Crystal	Symmetry	Theory	Result
rhombohedral indium aluminum oxide InAlO3	No. 161	GGA-PBEsol	conventional cell volume (hexagonal axes, Z = 6) 306.4 Å³
orthorhombic Sn3CSi8	No. 21	GGA-PBEsol	unit cell volume (Z = 2) 498.9 Å³
BaNiO3	P63mc	MACE-MPA-0 (machine-learned potential)	unit cell volume (10 atoms) 136.7 Å³
rhombohedral indium gallium zinc oxide InGaZnO4	No. 160	PET-OMat-S (machine-learned potential)	unit cell volume (hexagonal axes) 255.7 Å³; number of atoms in the cell 21